Simulation summary

Q: What does r2SCAN+rVV10 give for ThAsTe (P4/nmm)?
A: The unit cell volume (6 atoms) is 163.9 Å³.

Task: estimate the r2SCAN+U result for BeCo₂Al₆O₁₂ (No. 164).
Answer: unit-cell volume 382.6 Å³ and number of formula units Z 2

Q: What does DFT-r2SCAN give for V₂BeB₅ (No. 8)?
A: The cell volume V (Z = 2) is 128.5 Å³.

Q: What does PW91 give for thallium bismuth telluride (TlBiTe₂) (No. 166)?
A: The unit cell volume (hexagonal axes) is 434.3 Å³, the number of formula units Z is 3 and the volume per atom is 36.19 Å³.

Q: What does HSE06+D3 give for tetradymite-type Sb₂SeTe₂?
A: The conventional cell volume (hexagonal axes, 15 atoms) is 455.2 Å³.

Q: What does DFT (LDA) give for Ge₂Sc₂O₅ (No. 164)?
A: The unit cell volume is 111.4 Å³ and the number of atoms in the cell is 9.

Task: estimate the MACE-MPA-0 (machine-learned potential) result for RhPdNi₂Ge₂ (No. 99).
Answer: volume of the conventional unit cell 81.58 Å³ and number of formula units Z 1

Q: What does DFT-PBEsol give for Mg3ZnO4 (Pm-3m)?
A: The volume of the unit cell is 75.58 Å³ and the number of atoms in the cell is 8.

Q: What does WC give for Ta₅TiC₆ (No. 65)?
A: The volume of the unit cell (24 atoms) is 260.5 Å³.

Q: What does DFT-r2SCAN give for Ag₃VTe₄ (No. 215)?
A: The unit-cell volume is 263.2 Å³ and the number of atoms in the cell is 8.

Task: estimate the PET-OMat-S (machine-learned potential) result for Ta3VW2 (P4/mmm).
Answer: volume of the unit cell 100.3 Å³ and number of formula units Z 1

Q: What does WC give for Cu₂InAlO₄ (No. 164)?
A: The unit cell volume (8 atoms) is 95.44 Å³.

Q: What does DFT-r2SCAN give for tantalum diboride (TaB₂) (No. 59)?
A: The volume of the conventional unit cell (6 atoms) is 62.76 Å³.

Q: What does SevenNet-l3i5 (machine-learned potential) give for AgCuIn₄ (No. 97)?
A: The cell volume V (12 atoms) is 262.9 Å³ and the volume per atom is 21.90 Å³.

Q: What does r2SCAN+rVV10 give for thallium hexafluorosilicate (Tl₂SiF₆) (No. 225)?
A: The unit cell volume (Z = 4) is 580.0 Å³ and the volume per atom is 16.11 Å³.

Task: estimate the PET-OMat-S (machine-learned potential) result for ZrTa₂C (No. 194).
Answer: unit-cell volume 130.4 Å³, number of formula units Z 2 and volume per atom 16.30 Å³

Task: estimate the r2SCAN+rVV10 result for WMoSe₃Te (No. 156).
Answer: conventional cell volume (6 atoms) 131.4 Å³ and volume per atom 21.90 Å³

Q: What does r2SCAN+rVV10 give for Sr₄SiI₄ (No. 11)?
A: The cell volume (18 atoms) is 869.9 Å³.

Q: What does PET-MAD-S 1.6 (machine-learned potential) give for SrSc₂In₃ (No. 123)?
A: The conventional cell volume is 152.9 Å³ and the number of formula units Z is 1.

Q: What does PET-OMat-S (machine-learned potential) give for Zr₂TaC₃ (No. 164)?
A: The cell volume is 74.16 Å³ and the number of formula units Z is 1.

Q: What does r2SCAN+D3(BJ)-ATM give for YScCu2Ga2 (P-3m1)?
A: The volume of the conventional unit cell (Z = 1) is 105.2 Å³ and the volume per atom is 17.54 Å³.

Task: estimate the r2SCAN+rVV10 result for AsTeO₄Br (No. 11).
Answer: volume of the conventional unit cell 241.6 Å³ and number of atoms in the cell 14

Q: What does DFT-r2SCAN give for SbPO4 (P21/m)?
A: The volume of the unit cell is 167.8 Å³ and the number of formula units Z is 2.

Task: estimate the SevenNet-l3i5 (machine-learned potential) result for AgCuN (No. 187).
Answer: unit cell volume (3 atoms) 43.70 Å³ and volume per atom 14.56 Å³